Within PBEsol, Si5C4Ge (space group I-4m2) is found to have a unit cell volume (20 atoms) of 238.1 Å³ and a volume per atom of 11.90 Å³.